DFT results

| formula | symmetry | theory | result |
|---|---|---|---|
| Nb2Cr2CN | P21/m | PBEsol | unit-cell volume (12 atoms) 133.3 Å³ |
| ordered BiSbSe1.5S0.5Te | Pm | LDA | unit-cell volume 277.5 Å³; number of atoms in the cell 10 |
| EuNiC2 | Amm2 | r²SCAN | unit-cell volume 105.9 Å³; number of atoms in the cell 8 |
| CaBiO2I | Cmcm | MACE-MPA-0+D3(BJ) (machine-learned potential) | unit-cell volume 424.3 Å³; number of atoms in the cell 20 |
| CdInPS | R3m | r2SCAN+rVV10 | unit-cell volume (hexagonal axes, 12 atoms) 303.5 Å³; volume per atom 25.29 Å³ |
| MgCu3S2Se2 | R3m | PBEsol | unit-cell volume (hexagonal axes, 24 atoms) 467.4 Å³; volume per atom 19.48 Å³ |
| Ti3Nb2Ge3 | C2/m | r²SCAN | unit-cell volume (32 atoms) 525.4 Å³; volume per atom 16.42 Å³ |
| Rb2PbS2 | Ibam | PET-OMAD-S (machine-learned potential) | unit-cell volume (20 atoms) 707.5 Å³ |